DFT results

1. NbAg₂Au₂ (Cm): GGA-PBEsol volume of the conventional unit cell 168.4 Å³, number of atoms in the cell 10
2. KNaCuAs (Amm2): r²SCAN volume of the conventional unit cell (Z = 4) 398.6 Å³